According to OFR2, N5 Zr4 [C2/m] has a volume of the unit cell of 236.0 Å³ and a number of formula units Z of 2.
At the DFT (r2SCAN) level, lithium thioantimonite (Li3SbS3) [R-3] shows a volume of the unit cell (hexagonal axes, Z = 6) of 878.6 Å³ and a volume per atom of 20.92 Å³.
According to DFT (PBEsol), Mg2CdZnSe4 [P4/mmm] has a volume of the unit cell of 163.3 Å³ and a number of formula units Z of 1.
According to r2SCAN+rVV10, B2 K3 Nb3 O12 [P31m] has a volume of the unit cell (20 atoms) of 262.6 Å³.
At the r2SCAN+rVV10 level, As1 Cu3 P1 [P-3m1] shows a volume of the unit cell (Z = 2) of 153.4 Å³.
At the DFT (PBEsol) level, Co3 Fe1 Pd3 [Imm2] shows a volume of the unit cell of 175.0 Å³ and a number of formula units Z of 2.
At the DFT (r2SCAN) level, SrCaLaH7 [P3m1] shows a volume of the unit cell of 134.3 Å³ and a number of formula units Z of 1.
At the DFT (PBEsol) level, B2 nickel monoaluminide shows a volume of the unit cell of 23.55 Å³ and a number of formula units Z of 1.
According to AM05, Cd3 Hg2 S4 Te1 [R3m] has a volume of the unit cell (hexagonal axes) of 817.2 Å³ and a number of formula units Z of 3.
At the AM05 level, Al1 In2 [P4/mmm] shows a volume of the unit cell (3 atoms) of 70.42 Å³.
According to DFT (r2SCAN), Sc10 Sn3 Te3 [P-62m] has a volume of the unit cell (Z = 1) of 368.8 Å³ and a volume per atom of 23.05 Å³.
At the HSE06+D3(BJ) level, H1 S2 Sb1 [C2/m] shows a volume of the unit cell (16 atoms) of 313.6 Å³.
At the MEAM (force field) level, WNi4 [I4/m] shows a volume of the unit cell of 116.6 Å³, a number of atoms in the cell of 10 and a volume per atom of 11.66 Å³.
According to r2SCAN+U, F6 Fe1 Mo1 [P2/c] has a volume of the unit cell (Z = 2) of 212.0 Å³.
At the DFT (r2SCAN) level, Hg1 Pb1 S2 [P-3m1] shows a volume of the unit cell of 96.49 Å³, a number of atoms in the cell of 4 and a volume per atom of 24.12 Å³.
According to GFN1-xTB (tight binding), Pb5 S1 Se1 Te3 [Imm2] has a volume of the unit cell (20 atoms) of 555.4 Å³.
At the r2SCAN+D3(BJ) level, Fr2RbSb [P63/mmc] shows a volume of the unit cell of 432.5 Å³, a number of formula units Z of 2 and a volume per atom of 54.07 Å³.
According to HSE06+D3(BJ), Cl6 Pt1 S2 [P-1] has a volume of the unit cell of 226.4 Å³ and a number of formula units Z of 1.
According to r2SCAN+rVV10, Cl1 Mo1 S3 Se1 [P-1] has a volume of the unit cell (Z = 2) of 267.8 Å³.
At the hybrid DFT (HSE06) level, Ca1 Ga4 Pt3 [P4/mmm] shows a volume of the unit cell (8 atoms) of 148.9 Å³.
According to r2SCAN+rVV10, Ni2 Si2 Ta1 [I4/mmm] has a volume of the unit cell of 125.7 Å³ and a number of atoms in the cell of 10.
According to hybrid DFT (HSE06), Cd2 Mg1 S1 Te2 [Imm2] has a volume of the unit cell of 370.1 Å³ and a number of atoms in the cell of 12.
At the vdW-DF-cx level, BiInS [C2/m] shows a volume of the unit cell (12 atoms) of 340.4 Å³.
At the DFT (PBEsol) level, Sb [Pm-3m] shows a volume of the unit cell of 28.88 Å³, a number of atoms in the cell of 1 and a volume per atom of 28.88 Å³.